DFT results

| Compound | Space group | Method | Result |
|---|---|---|---|
| orthorhombic Mg<sub>2</sub>Ag<sub>3</sub>Zn<sub>3</sub> | Pmmm, #47 | DFT (r2SCAN) | position of the reflectivity dip 450 nm; reflectance at the dip minimum 72 % |
| orthorhombic K<sub>5</sub>ClI<sub>4</sub> | Immm, #71 | PET-MAD-S 1.6 (machine-learned potential) | G<sub>VRH</sub> 7.49 GPa; VRH-averaged elastic modulus E 18.78 GPa; ν<sub>VRH</sub> 0.254; longitudinal sound speed in the polycrystalline material 2.773 km/s; polycrystalline shear wave velocity 1.591 km/s; θ<sub>D</sub>^el 152.0 K |